Q: What does r2SCAN+U+rVV10 give for K2VO(SeO4)2 (Cc) (remark: the magnetic order is undecided)?
A: The net magnetic moment is 0.00 μB per formula unit.

Task: estimate the DFT-r2SCAN result for Sc4TiVPd6 (C2/m) (remark: doubtful; another spin order may be lower).
Answer: net magnetic moment 2.66 μB per formula unit

Q: What does r2SCAN+rVV10 give for Ag2CdSnTe3Se (Cm)?
A: The net magnetic moment is 0.00 μB per formula unit.

Task: estimate the DFT-r2SCAN result for YHg2Tl (P4/mmm).
Answer: net magnetic moment 0.00 μB per formula unit